DFT results

compound, method, remark, result
orthorhombic Rb2Se3 (010)/rhombohedral NaInS2 (10-14), r²SCAN+rVV10, -, interface separation energy 0.42 J/m2; smallest cross-interface atomic separation 3.02 angstrom; interface dipole potential -1.23 eV
β-W (110)/zinc-blende ZnTe (110), r²SCAN+rVV10, this method failed a lab check: work of separation, interface separation energy 2.06 J/m2
Cmcm InVO4(010) on R-3 CrI3(0001), r²SCAN+rVV10, -, interface separation energy 0.18 J/m2; smallest cross-interface atomic separation 3.17 angstrom; interface dipole potential 0.17 eV
monoclinic ZrTe3 (001)/cubic GaSb (100), r²SCAN+rVV10, this method failed a lab check: work of separation, interface separation energy 0.391 J/m2
tetragonal NbPd3 (112)/hexagonal YGa2 (0001), r²SCAN+rVV10, -, interface separation energy 3.15 J/m2; smallest cross-interface atomic separation 2.43 angstrom; work function difference (NbPd3 minus YGa2) 0.59 eV
"trigonal Ti3O (0001)/cubic GaSb (110), lattice match 3", r²SCAN+rVV10, this method failed a lab check: work of separation, interface separation energy 2.54 J/m2
fcc Pd (100)/β-Mo2N (001), r²SCAN+rVV10, -, interface separation energy 3.80 J/m2; smallest cross-interface atomic separation 2.26 angstrom; work function difference (Pd minus Mo2N) 1.43 eV
P4/mbm Nb3Si2(111) on P-3m1 Sm2O2S(01-11), r²SCAN+rVV10, this method failed a lab check: work of separation, interface separation energy 1.53 J/m2
monoclinic In2Ge2O7 (110)/rhombohedral NaYS2 (0001), r²SCAN+rVV10, -, interface separation energy 0.494 J/m2; smallest cross-interface atomic separation 2.21 angstrom; interface dipole potential 1.87 eV
R-3 CaPdF6(01-12) on P63/mmc WS2(0001), r²SCAN+rVV10, -, interface separation energy 0.26 J/m2; smallest cross-interface atomic separation 2.78 angstrom; interface dipole potential 0.89 eV
"orthorhombic Ti3B4 (001)/fcc Cu (111), lattice match 2", r²SCAN+rVV10, -, interface separation energy 3.24 J/m2; smallest cross-interface atomic separation 2.47 angstrom; work function difference (Ti3B4 minus Cu) -0.921 eV
Pm-3m YMg(110) on Fdd2 Sr3P4(010), r²SCAN+rVV10, this method failed a lab check: work of separation, interface separation energy 1.42 J/m2
fcc Cu (111)/α-Ti3SiC2 (0001), r²SCAN+rVV10, -, interface separation energy 4.13 J/m2; smallest cross-interface atomic separation 2.44 angstrom; work function difference (Cu minus Ti3SiC2) 0.0581 eV
cubic BP (110)/TiO2 (110) (P42/mnm), r²SCAN+rVV10, -, interface separation energy 0.744 J/m2; smallest cross-interface atomic separation 1.46 angstrom; interface dipole potential -0.0219 eV
I4/mcm Ta2B(001) on Cmcm CrB(010), r²SCAN+rVV10, -, interface separation energy 6.40 J/m2; smallest cross-interface atomic separation 2.49 angstrom; work function difference (Ta2B minus CrB) 0.74 eV
P-3m1 ZrSe2(0001) on P63/mmc MoSe2(0001), r²SCAN+rVV10, -, interface separation energy 0.288 J/m2; smallest cross-interface atomic separation 3.54 angstrom; interface dipole potential 0.170 eV
D022 NbGa3 (001)/monoclinic As2Te3 (001), r²SCAN+rVV10, this method failed a lab check: work of separation, interface separation energy 1.38 J/m2
P42/mnm MgF2(110) on Fm-3m LiF(100), r²SCAN+rVV10, -, interface separation energy 0.636 J/m2; smallest cross-interface atomic separation 1.84 angstrom; interface dipole potential 2.11 eV
NiAl(110) on Mo5Si3(101) (W5Si3 structure), r²SCAN+rVV10, -, work of interfacial separation per unit area 3.44 J/m2; interfacial work of adhesion (bounded above by 2γ of the metal) 3.44 J/m2; Young–Dupré contact angle 44 deg; equilibrium interfacial distance d0 1.80 angstrom
monoclinic Ga4GeO8 (20-1)/orthorhombic BaSi2O5 (100), r²SCAN+rVV10, -, interface separation energy 0.57 J/m2; smallest cross-interface atomic separation 2.04 angstrom; interface dipole potential 3.25 eV
cubic SnTe (110)/antiperovskite Sr3BiN (110), r²SCAN+rVV10, -, interface separation energy 0.67 J/m2; smallest cross-interface atomic separation 3.22 angstrom; interface dipole potential 2.45 eV
monoclinic SrBi2O4 (100)/half-Heusler YNiSb (110), r²SCAN+rVV10, -, interface separation energy 0.969 J/m2; smallest cross-interface atomic separation 2.31 angstrom; interface dipole potential -1.24 eV
Al-terminated Ta2AlC (0001) (211 MAX type)/Al3Sc (111) interface, r²SCAN+rVV10, -, work of interfacial separation per unit area 2.64 J/m2; interfacial work of adhesion (bounded above by 2γ of the metal) 2.64 J/m2; Young–Dupré contact angle 40.5 deg; equilibrium interfacial distance d0 2.42 angstrom
hexagonal Ti2AlC (0001)/FeB-type ZrGe (001), r²SCAN+rVV10, -, interface separation energy 3.57 J/m2; smallest cross-interface atomic separation 2.53 angstrom; work function difference (Ti2AlC minus ZrGe) 0.93 eV